First-principles data

| crystal | space group | system | method | remark | result |
|---|---|---|---|---|---|
| monoclinic SrY$_5$S$_6$ | C2/m, monoclinic | - | r2SCAN | - | CIE L* 86; a* -5; b* (CIELAB color) 56; CIELAB chroma C* 57 |
| Ga(IO3)3 | P63 | at 600 K | r2SCAN | - | κ$_L$ along a 1.1 W m⁻¹ K⁻¹; lattice thermal conductivity along [010] 1.1 W m⁻¹ K⁻¹; κ$_L$ along c 1.0 W m⁻¹ K⁻¹ |
| tetragonal K$_2$VO(P$_2$O$_7$) | P4bm, tetragonal | - | r2SCAN+U | - | oxygen 2p occupation number per atom 5.0; occupied O 2p band center relative to the valence band maximum -4.08 eV |
| Ag2Zr(SeO3)2F2 | Cmce | S on F's site, site 8f at 0 0.09 0.12 | r2SCAN with HSE06 band edges | further charges may be stable | zero-phonon energy for electron capture at a centre of charge 0 2.18 eV; lattice relaxation energy for electron capture by the 0 charge state 0.65 eV; avg. phonon energy (e⁻ capture at q = 0) 48 meV; Huang–Rhys factor (lower bound) for electron capture in the 0 charge state 13.4; classical barrier for electron capture by multiphonon emission at a center of charge 0 0.91 eV; peak emission energy E$_{em}$ for electron capture at charge 0 (if radiative) 1.53 eV |
| rhombohedral Ge$_4$SO$_7$ | R3, rhombohedral | - | PBEsol | - | cell volume per atom 10.0 Å^3/atom |
| tetragonal La$_2$RhIrB$_2$N$_2$ | P$\bar{4}$m2, tetragonal | - | r2SCAN | - | Drude plasma frequency 3.7 eV; root-mean-square Fermi velocity 0.63 ×10⁶ m/s; electron–phonon coupling-weighted log-average phonon energy ħω_log 25 meV; coupling-weighted RMS phonon energy 44 meV; product λ⟨ω²⟩ of electron-phonon coupling strength and mean-square phonon energy 510 meV²; phonon energy at 50% of the integrated e-ph coupling strength λ 21 meV |
| N$_{57.14}$Si$_{42.86}$ glass | - | Pb-on-Si substitution, site-averaged | HSE06 | this method failed its lab check in oxides; a learned potential made the glass | (0/-1) defect level above the top of the valence band 2.02 eV; (0/-1) defect level below the bottom of the conduction band 2.19 eV; (-1/-2) defect level above the top of the valence band 1.72 eV; (-1/-2) defect level below the bottom of the conduction band 2.49 eV; (0/-2) defect level above the top of the valence band 1.87 eV; (0/-2) defect level below the bottom of the conduction band 2.34 eV |
| monoclinic Ir$_3$Sn$_2$Ge$_2$ | C2/m, monoclinic | - | r2SCAN | - | formation energy from the elements -0.22 eV atom⁻¹ |
| tetragonal LaRhPtSb$_2$ | P4/nmm, tetragonal | - | r2SCAN | - | density of states at the Fermi level 0.41 per eV per atom |
| trigonal Zn$_6$Ga$_8$Al | P$\bar{3}$1m, trigonal | - | r2SCAN | - | plasma frequency 8.43 eV; rms electron group velocity at E$_F$ 12.2 ×10⁵ m/s; ρλ 8.92 ×10⁻¹⁶ Ω m²; plasma frequency along the direction where it is lowest 7.61 eV; maximum plasma frequency 9.87 eV; figure of merit ρλ along the optimal transport axis 6.82 ×10⁻¹⁶ Ω m² |
| orthorhombic CoB (cobalt monoboride) | Cmcm, orthorhombic | - | LDA | - | electronic density of states near the Fermi level (within about 0.2 eV) 0.331 states/eV per atom; mean Fermi velocity ⟨v$_F$⟩ 3.333 10⁵ m/s |
| triclinic C$_4$H$_7$N$_5$O | P$\bar{1}$, triclinic | - | r2SCAN+rVV10 | - | modulus of elasticity in shear 9.8 GPa; Young's modulus (Y) 25.4 GPa; transverse contraction ratio 0.29; crystal density 1.65 g/cm³; bulk modulus of elasticity 17.6 GPa; elastic anisotropy index Aᵁ 6.6 |